Simulation summary

[r2SCAN] Hf4IrBi2 in I4/mcm: density of states at the Fermi energy including spin-orbit interaction = 0.44 per eV per atom
[r2SCAN] Al3AuV12 in Pmmm, #47: density of states at the Fermi energy including spin-orbit interaction = 1.12 per eV per atom
[r2SCAN] FeV2W in Pmma, #51: density of states at the Fermi energy including spin-orbit interaction = 0.69 per eV per atom, cohesion energy calculated with SO coupling = 5.40 eV per atom
[r2SCAN+rVV10] I4K7O in C2/m, #12: density of states at the Fermi energy including spin-orbit interaction = 0.14 per eV per atom
[r2SCAN] Cu3Ga4PtY2 in P-4m2, #115: density of states at the Fermi energy including spin-orbit interaction = 0.45 per eV per atom
[r2SCAN] AlLa3Sn2 in Pnma, #62: density of states at the Fermi energy including spin-orbit interaction = 0.53 per eV per atom
[r2SCAN] Ca2Pt2Ag in Immm: density of states at the Fermi energy including spin-orbit interaction = 0.30 per eV per atom
[r2SCAN] Ba3CaPt in Pm-3m: density of states at the Fermi energy including spin-orbit interaction = 0.67 per eV per atom
[r2SCAN] TiV2W2 in P21/m, #11: density of states at the Fermi energy including spin-orbit interaction = 1.05 per eV per atom, cohesion energy calculated with SO coupling = 5.83 eV per atom
[r2SCAN] AuBaGaPdSn in P4/nmm, #129: density of states at the Fermi energy including spin-orbit interaction = 0.33 per eV per atom
[r2SCAN] CNb3Sb in Cmcm, #63: density of states at the Fermi energy including spin-orbit interaction = 0.50 per eV per atom
[r2SCAN] AuPd3Ti in P-1, #2: density of states at the Fermi energy including spin-orbit interaction = 0.44 per eV per atom
[r2SCAN] AsAu5 in Amm2, #38: density of states at the Fermi energy including spin-orbit interaction = 0.27 per eV per atom
[r2SCAN] UAsTe in I4/mmm: density of states at the Fermi energy including spin-orbit interaction = 0.74 per eV per atom
[r2SCAN] Au5Pd6Y in Cmmm, #65: density of states at the Fermi energy including spin-orbit interaction = 0.27 per eV per atom
[r2SCAN] Pt6SnZn in P4/mmm, #123: density of states at the Fermi energy including spin-orbit interaction = 0.68 per eV per atom
[r2SCAN] BaHfPt in P4/nmm: density of states at the Fermi energy including spin-orbit interaction = 1.02 per eV per atom
[r2SCAN] C4Hf3Sc in P2/c, #13: density of states at the Fermi energy including spin-orbit interaction = 0.28 per eV per atom, cohesion energy calculated with SO coupling = 7.49 eV per atom
[r2SCAN] Ta3FeAl2C in Fd-3m: density of states at the Fermi energy including spin-orbit interaction = 0.24 per eV per atom, cohesion energy calculated with SO coupling = 6.54 eV per atom
[r2SCAN] Na3Np2S6Sr in C2/m, #12: density of states at the Fermi energy including spin-orbit interaction = 0.21 per eV per atom
[r2SCAN+U+rVV10] I4LiMn in P2/m, #10: density of states at the Fermi energy including spin-orbit interaction = 0.60 per eV per atom
[r2SCAN] Fe3Pt4Zn in Pmmm, #47: density of states at the Fermi energy including spin-orbit interaction = 0.48 per eV per atom, cohesion energy calculated with SO coupling = 4.85 eV per atom
[r2SCAN] Ag4CaSn12 in Im-3, #204: density of states at the Fermi energy including spin-orbit interaction = 0.42 per eV per atom
[r2SCAN] LaHfIn6 in P4/mmm: density of states at the Fermi energy including spin-orbit interaction = 0.39 per eV per atom
[r2SCAN+rVV10] BaSb2Sn3 in C2/m, #12: density of states at the Fermi energy including spin-orbit interaction = 0.37 per eV per atom
[r2SCAN] La8CoRhPt2 in P2/m: density of states at the Fermi energy including spin-orbit interaction = 0.72 per eV per atom, cohesion energy calculated with SO coupling = 4.79 eV per atom
[r2SCAN] PSeTh in P4/nmm, #129: density of states at the Fermi energy including spin-orbit interaction = 0.19 per eV per atom
[r2SCAN] La3N6W2 in I4/mmm, #139: density of states at the Fermi energy including spin-orbit interaction = 0.35 per eV per atom, cohesion energy calculated with SO coupling = 6.34 eV per atom
[r2SCAN+U] B4Ni3O12Pa in C2, #5: density of states at the Fermi energy including spin-orbit interaction = 0.10 per eV per atom
[r2SCAN] Ge2HfRu in Pbam, #55: density of states at the Fermi energy including spin-orbit interaction = 0.37 per eV per atom
[r2SCAN] Ge2SbZr5 in I4/mcm, #140: density of states at the Fermi energy including spin-orbit interaction = 0.81 per eV per atom
[r2SCAN] HfN6Ti5 in C2/m, #12: density of states at the Fermi energy including spin-orbit interaction = 0.41 per eV per atom, cohesion energy calculated with SO coupling = 6.75 eV per atom